{"formula": "Cr8O21", "sg": "P-1", "xc": "HSE06", "cell volume V (Z = 1) [Å³]": 431.8}
{"formula": "Mg7Y2S10", "sg": "P-1", "xc": "HSE06", "volume of the unit cell [Å³]": 372.4, "number of atoms in the cell": 19}
{"formula": "InCdAc", "sg": "C2/m", "xc": "r2SCAN", "cell volume V [Å³]": 360.8, "number of formula units Z": 4, "volume per atom [Å³]": 30.07}
{"formula": "α-molybdenum disilicide", "xc": "PBE", "cell volume [Å³]": 81.37, "number of atoms in the cell": 6, "volume per atom [Å³]": 13.56}
{"formula": "osmium tetrafluoride", "sg": "Fdd2", "xc": "r2SCAN", "conventional cell volume [Å³]": 528.4, "number of formula units Z": 8}
{"formula": "Ga2AlPAs2", "sg": "C2", "xc": "MACE-MPA-0 (machine-learned potential)", "volume of the conventional unit cell (Z = 4) [Å³]": 542.0, "volume per atom [Å³]": 22.58}
{"formula": "InAuSe2", "sg": "R-3m", "xc": "PBEsol", "volume of the unit cell (hexagonal axes, Z = 3) [Å³]": 326.7}
{"formula": "YOI", "sg": "C2/m", "xc": "r2SCAN+D4", "unit cell volume [Å³]": 628.1, "number of formula units Z": 8}